Simulation summary

## GaNb3O9 (Pmc21), (210) surface, ending in 2 O over O, from the bulk band edges
HSE06 results
surface ionization energy: 8.7 eV

## Ru2Mn2Ba6Na2O17 (#194)
r2SCAN+U results
electron effective mass: 6.30 m_e

## DyCsS2 (#166), holes in the valence band
r2SCAN+SOC results
Seebeck coefficient at 900 K (doping 1e+18 per cm³): 750 μV/K
Seebeck coefficient at 900 K (doping 1e+19 per cm³): 552 μV/K
Seebeck coefficient at 900 K (doping 1e+20 per cm³): 358 μV/K
Seebeck coefficient at 900 K (doping 1e+21 per cm³): 190 μV/K

## AlZnGd3S7 (#173), at a temperature of 600 K
r2SCAN results
lattice thermal conductivity (a): 0.71 W/(m K)
lattice thermal conductivity (b): 0.71 W/(m K)
lattice thermal conductivity (c): 1.1 W/(m K)

## strontium metavanadate (#12), (010) biaxial strain, ε = +1.6%
r2SCAN+D3(BJ) results
remark: without LO-TO splitting
highest zone-center phonon: 933 cm-1

## In5Mn2Zr4 (#10)
r2SCAN results
magnetisation: 0.24 T
spin polarisation at Fermi level: -7 %

## NbAl2Mn3 (P4/mmm)
PBEsol results
density of states within about 0.2 eV of the Fermi level: 0.863 states/eV per atom
spin polarisation near the Fermi level: -81.89 %
shear modulus (Hill average): 83.47 GPa
Young's modulus (Hill average): 216.7 GPa
elastic constant C11: 279.9 GPa
elastic constant C12: 137.6 GPa

## orthorhombic MnCu2GeSe4
r2SCAN results
magnetic moment: 0.0 μB/atom